{"compound": "Bi2LaCs3O6", "space_group": "P-3m1, no. 164", "method": "r²SCAN with spin–orbit coupling", "SOC-corrected r2SCAN band gap [eV]": 3.17}